{"formula": "antiperovskite Lu3InN", "case": "spin-orbit: if heavy", "xc": "the Boltzmann equation for a metal (on r2SCAN's electron-phonon coupling, with PBEsol's spin-orbit correction)", "r2SCAN electron-phonon resistivity at 300 K, SOC-corrected where applicable [μΩ·cm]": 23.46, "lowest principal value of ρe-ph at 300 K from r2SCAN with any correction for spin-orbit interaction [μΩ·cm]": 23.46, "maximum-to-minimum directional resistivity ratio from r2SCAN with any spin-orbit coupling correction": 1.00, "electron λ_mfp (300 K, r2SCAN, any SOC correction applied) [nm]": 9.6, "Drude relaxation time at 300 K [fs]": 18.6, "line resistivity at 8 nm linewidth and 300 K (square cross-section, r2SCAN with any spin-orbit coupling correction) [μΩ·cm]": 53.4}